Q: What does the study of adsorption in HSE06 (starting from r2SCAN's structures) give for Ba2TiS4(0 0 1) (space group Pnma) (slab: large)?
A: The adsorption energy of H by HSE06 is 0.80 eV.